GaInCu₂S₄ in I4̄, No. 82; PBEsol; unit cell volume 348.0 Å³; number of formula units Z 2; volume per atom 21.75 Å³
NaAuAs in P63/mmc; r2SCAN; unit cell volume (6 atoms) 136.0 Å³; volume per atom 22.67 Å³
Ga₂Co₅V in I4/mmm, No. 139; r2SCAN; unit cell volume 186.4 Å³; number of atoms in the cell 16
Cu₅Rh₅La₂ in Pmmm, No. 47; r2SCAN; unit cell volume (Z = 1) 195.1 Å³
Al₄As₃P in P6₃mc, No. 186; GFN1-xTB (tight binding); unit cell volume (16 atoms) 344.6 Å³
W3MoO12 in Cm; PBEsol; unit cell volume 446.6 Å³; number of atoms in the cell 32
AlGa₃Ba in I4mm, No. 107; MACE-MPA-0 (machine-learned potential); unit cell volume 233.2 Å³; number of formula units Z 2; volume per atom 23.32 Å³
ScCsP₂Se₆ in P2₁3, No. 198; r2SCAN+rVV10; unit cell volume (40 atoms) 1212 Å³
Li₂SiO₃ in Cmc2₁, No. 36; r2SCAN; unit cell volume 233.1 Å³; number of formula units Z 4
FeAu2Ga in Fm-3m; PBEsol (remark: not the ground state); unit cell volume 245.0 Å³; number of atoms in the cell 16
Fe₂SrSe₄ in I422, No. 97; r2SCAN; unit cell volume 365.7 Å³; number of atoms in the cell 14
Pt₉CaSr₂ in R3̄m, No. 166; r2SCAN; unit cell volume (hexagonal axes) 684.4 Å³; number of atoms in the cell 36
CoCu₂K₃F₉ in P4/mmm, No. 123; r2SCAN+U; unit cell volume 196.1 Å³; number of formula units Z 1; volume per atom 13.07 Å³
Pb₆HBr₁₃ in C2/m, No. 12; r2SCAN+rVV10; unit cell volume 1177 Å³; number of formula units Z 2
Sn₂Ge₂SSe₃ in I4/mmm, No. 139; r2SCAN; unit cell volume 386.0 Å³; number of atoms in the cell 16
AlInHf₆ in P4/mmm, No. 123; r2SCAN; unit cell volume (8 atoms) 166.6 Å³